Simulation summary

## TaW3Se8 in P-6m2, hexagonal
r2SCAN+D3(BJ) results
unit cell volume: 251.0 Å³
number of atoms in the cell: 12

## V2N in P42/mnm, tetragonal
r2SCAN-L results
unit cell volume: 64.06 Å³
number of atoms in the cell: 6

## Ti2TaCN2 in Imm2, orthorhombic
optPBE-vdW results
unit cell volume (Z = 2): 123.8 Å³

## AlB2-type YB2
PBE results
unit cell volume (3 atoms): 36.18 Å³
volume per atom: 12.06 Å³

## VPt in P4/mmm, tetragonal
PBEsol results
unit cell volume (Z = 1): 27.68 Å³
volume per atom: 13.84 Å³

## 2H-InAs
PET-OMAD-S (machine-learned potential) results
unit cell volume (Z = 2): 113.1 Å³

## Ag4Cr5S10 in C2/m, monoclinic
r2SCAN+rVV10 results
unit cell volume: 722.8 Å³
number of atoms in the cell: 38

## rock-salt MnO
PBE results
remark: not the ground state
unit cell volume: 87.93 Å³
number of atoms in the cell: 8

## ZrTaC2 in P4/mmm, tetragonal
PBE results
unit cell volume: 48.01 Å³
number of formula units Z: 1

## SnCl2 in R-3
r2SCAN+rVV10 results
unit cell volume (hexagonal axes, Z = 18): 1965 Å³
volume per atom: 36.39 Å³

## W10AgAu in C2/m, monoclinic
HSE06 results
unit cell volume (Z = 2): 385.4 Å³

## TbThAl4 in P6/mmm, hexagonal
r2SCAN results
unit cell volume (6 atoms): 131.6 Å³

## Ti5TaIn4 in P4/mmm, tetragonal
PET-OMat-S (machine-learned potential) results
unit cell volume: 190.4 Å³
number of formula units Z: 1

## NbTi2TeSe5 in Cm, monoclinic
rVV10 results
unit cell volume (Z = 2): 435.2 Å³

## Ga4P4Se3S13 in P1, triclinic
r2SCAN+rVV10 results
unit cell volume: 570.5 Å³
number of atoms in the cell: 24

## SrAuGe2 in Cmcm, orthorhombic
PET-MAD-S 1.6 (machine-learned potential) results
unit cell volume (16 atoms): 365.9 Å³
volume per atom: 22.87 Å³

## Rh3Cu2Sb in P-3m1, trigonal
r2SCAN results
unit cell volume (Z = 1): 84.00 Å³

## Hg3Zn2Se5 in Imm2
r2SCAN results
unit cell volume: 531.5 Å³
number of atoms in the cell: 20

## LiAlO2 in P3m1, trigonal
SevenNet-0 (machine-learned potential) results
unit cell volume: 41.65 Å³
number of atoms in the cell: 4

## ScAl3Ga4O12 in R3, rhombohedral
PBEsol results
unit cell volume (hexagonal axes, Z = 3): 570.7 Å³

## LaZn4Ga2 in P2/m
r2SCAN+D3(BJ)-ATM results
unit cell volume (7 atoms): 124.1 Å³
volume per atom: 17.73 Å³

## Na2Co2TeO6 in C2/m, monoclinic
MACE-MPA-0 (machine-learned potential) results
remark: doubtful: the cells may differ in a second way, such as a distortion that only some of them made, so their differences needn't come from the stated change
unit cell volume: 279.8 Å³
number of formula units Z: 2
volume per atom: 12.72 Å³

## Mg3CdO4 in Pm-3m
SevenNet-0 (machine-learned potential) results
unit cell volume (8 atoms): 87.99 Å³
volume per atom: 11.00 Å³

## Mg5Zn2S7 in Immm, orthorhombic
r2SCAN results
unit cell volume (Z = 2): 480.3 Å³

## InGaN2 in Cm, monoclinic
PET-OMat-S (machine-learned potential) results
unit cell volume: 331.4 Å³
number of formula units Z: 6
volume per atom: 13.81 Å³

## LaBiO4 in C2/c
r2SCAN results
unit cell volume: 356.7 Å³
number of formula units Z: 4

## Fe2AlB2 in Cmmm, orthorhombic
PBE results
unit cell volume: 91.60 Å³
number of formula units Z: 2

## GdCo3Ga2 in P6/mmm
r2SCAN results
unit cell volume (Z = 3): 269.1 Å³

## SnGeBi2S5 in R3m
r2SCAN+rVV10 results
unit cell volume (hexagonal axes, 27 atoms): 681.6 Å³

## Ru2RhAl4 in R-3m, rhombohedral
HSE06 results
unit cell volume (hexagonal axes, 21 atoms): 304.4 Å³

## V4Cr in R-3m, rhombohedral
PBEsol results
unit cell volume (hexagonal axes, Z = 3): 187.7 Å³

## PdSnSe2 in R-3m, rhombohedral
WC results
unit cell volume (hexagonal axes, Z = 3): 258.7 Å³
volume per atom: 21.56 Å³